DFT results

Y2Co6Al3B in P-6m2 by LDA → calculated E_gap 0.00 eV
Si(100)/Pb2OClF(010) interface by r2SCAN+rVV10 → separation work 0.65 J/m^2, minimum distance across the interface d_min 2.22 Å, dipole-induced potential shift at the interface 0.09 eV
rhombohedral Cu6In in #148 by r2SCAN → real dielectric function ε1(633 nm) -12, imaginary part of the dielectric function at 633 nm 6.1
trigonal Ba2CaTe3 in #164 by r2SCAN → V/N 40.0 Å3/atom